DFT results

[PBEsol] CoPd3Ni4 in No. 123: cell volume V = 96.79 Å³, number of atoms in the cell = 8
[PBEsol] TaNbSe5 in No. 38: conventional cell volume = 385.4 Å³, number of formula units Z = 2
[MS-B86bl] chalcopyrite magnesium germanium diphosphide: unit cell volume (Z = 4) = 358.4 Å³
[PBE0] anhydrous sodium sulfate-V: unit cell volume (56 atoms) = 714.6 Å³, volume per atom = 12.76 Å³